Simulation summary

Calculations on tetragonal InZn3Ca4 (space group I4/mmm, #139) with DFT (r2SCAN) yield an energy above the convex hull of 51 meV/atom, an atomisation energy per atom of 2.21 eV/atom, a D(EF) of 0.57 per eV per atom, an unenhanced Sommerfeld coefficient γ of 10.64 mJ/(mol K²) and a crystallographic density Dx of 3.84 g/cm^3.

Calculations on cubic RhNi4Sc (space group F-43m, #216) with DFT (r2SCAN) yield an energy above the convex hull of 50 meV/atom, an atomisation energy per atom of 4.99 eV/atom, a D(EF) of 1.01 per eV per atom, an unenhanced Sommerfeld coefficient γ of 14.34 mJ/(mol K²) and a crystallographic density Dx of 8.48 g/cm^3.

Calculations on orthorhombic IrRuV2 (space group Immm, #71) with DFT (r2SCAN) yield an energy above the convex hull of 0.0 meV/atom, an atomisation energy per atom of 6.16 eV/atom, a D(EF) of 0.46 per eV per atom, an unenhanced Sommerfeld coefficient γ of 4.36 mJ/(mol K²), a crystallographic density Dx of 12.09 g/cm^3 and a formation energy E_f calculated with spin–orbit coupling (SOC) of -0.473 eV/atom.

Calculations on orthorhombic RhAsTe (space group Pmn21, #31) with DFT (r2SCAN) yield a wavenumber of the lowest-lying optical phonon at the Brillouin zone centre (negative if imaginary) of 106.3 1/cm, an αV/3 (300 K) of 7.712 ppm/°C, a Grüneisen coefficient at a temperature of 300 K of 1.514, a heat capacity Cp at 300 K of 71.19 J/(mol K) and a standard entropy at 298.15 K of 93.87 J/(mol K).